| crystal | symmetry | system | functional | remark | result |
|---|---|---|---|---|---|
| Sn2BeMgP4 | I-4 | - | r²SCAN | - | largest longitudinal e 0.04 C/m²; largest longitudinal d 0.5 pC/N; largest shear d 1.2 pC/N; size of hydrostatic d 0.0 pC/N; largest longitudinal g 5.0 mV m/N; largest thickness coupling k2 0.0 % |
| AlPtSr | Pnma | - | r²SCAN | - | interband ε2 (0.5 eV) 52; interband ε2 (0.75 eV) 48; interband ε2 (1 eV) 36; interband ε2 (1.25 eV) 24; interband ε2 (1.5 eV) 19; interband ε2 (2 eV) 12 |
| ordered MgHg0.25Cd0.75ZnAs2 (001) surface | C2/c | - | r²SCAN | - | surface energy 0.53 J/m² |
| In3AsP2 | Cc | at 600 K | r²SCAN+rVV10 | - | cubic forces at classical thermal displacements percent of harmonic 26; four phonon percent of heat carrying phonons scattering 38 |
| Sc3S2 | R-3m | - | r²SCAN | - | formation energy -1.69 eV per atom |
| Y3Gd5O12 | C2 | - | r²SCAN | the magnetic order is undecided | largest atomic moment 6.86 μB; magnetisation 0.00 T; lead of parallel spins over the best other order -4 meV per magnetic atom |
| Bi2NiTi4 | I4/mcm | - | r²SCAN | - | volume 19.4 Å³ per atom |
| GaAcF6 | R-3m | at p = 8 GPa | GGA-PBEsol | - | lowest optical phonon at the zone centre (negative if imaginary) -95.67 cm⁻¹ |